First-principles data

* Al4PdRh3 in No. 123: r²SCAN absorption cross section per particle volume (C_abs/V) for a small sphere immersed in water, 400 to 700 nm 24 μm²/μm³, absorption cross section per particle volume (C_abs/V) for a small sphere immersed in water, 700 to 1350 nm 6.5 μm²/μm³